Calculated properties

Task: estimate the r²SCAN result for barium in gold at 550 K.
Answer: free energy of segregation to grain boundaries -1.705 eV, segregation energy at the deepest site -1.918 eV and volume added per dissolved atom 23.330 Å³

Task: estimate the r²SCAN result for tantalum in titanium at 850 K.
Answer: free energy of segregation to grain boundaries -0.158 eV, segregation energy at the deepest site -0.173 eV and volume added per dissolved atom 1.030 Å³